r2SCAN meta-GGA gives InCrO2 (indium chromium oxide) (R-3m, no. 166) (biaxial ε∥ = +0.5%, (11-20) plane) a net magnetization of 0.75 Bohr magnetons per atom. optPBE-vdW predicts that InAlGa3PAs4 (Cm) (remark: doubtful: it includes the strain energy of another functional's geometry) has a formation energy per atom of -0.36 eV atom⁻¹. r2SCAN meta-GGA predicts that the (0001) facet of Co3GaGe2 (cobalt gallium germanide) (P6/mmm, no. 191) has a surface energy of 1.41 J m-2. HSE06 hybrid DFT gives CdMn(CO3)2 (R-3, no. 148) a theoretical smallest direct band-gap energy Eg,dir of 4.56 eV. r2SCAN meta-GGA predicts that LaAu2GaAl intermetallic (I-4m2, no. 119) (remark: metallic, and in good metals electrons carry most of the heat) has a bulk/shear modulus ratio of 3.13, a longitudinal speed of sound of 3.81 km/s, a vt of 1.81 km/s, an average sound speed v_avg of 2.03 km/s, a characteristic Debye temperature Θ of 219 K and a κ_min of 0.54 W/(m K). r2SCAN+rVV10 gives Ga2SbTe4Cl7 (P21/c, no. 14) an energy above the convex hull of 0.0 meV/atom, a cohesive energy Ec of 2.92 eV atom⁻¹, a calculated density of 3.92 g/cm³ and a ΔHf (incl. SOC) of -0.914 eV atom⁻¹. r2SCAN meta-GGA gives Mg2Pd2CuZn5 intermetallic (P4/mbm, no. 127) a density of electronic states at εF of 0.30 per eV per atom. r2SCAN meta-GGA gives Y5P (yttrium phosphide) (R-3m, no. 166) a formation energy per atom of -0.54 eV atom⁻¹. r2SCAN meta-GGA gives La5Ru2Pt2 intermetallic (Cmce, no. 64) a formation energy per atom of -0.66 eV atom⁻¹. HSE06+D3 predicts that ScNbF7 (scandium niobium fluoride) (I4/mmm, no. 139) has a net magnetization of 0.00 Bohr magnetons per atom. HSEsol predicts that Gd6TeO12 (R-3, no. 148) has a lowest q = 0 optical phonon frequency ν_opt (minus sign if imaginary) of 90.76 1/cm. r2SCAN with HSE06 band edges gives a F vacancy (V_{F}) in Li2HfF6 (lithium hafnium fluoride) (P-31m, no. 162) (at the allowed chemical potentials that minimize its formation energy) (remark: further charges may be stable) a charge-state +1 formation energy (EF at the VB maximum) of -5.63 eV, a charge-state 0 formation energy (EF at the VB maximum) of 1.94 eV and a charge-state -1 formation energy (EF at the VB maximum) of 10.78 eV.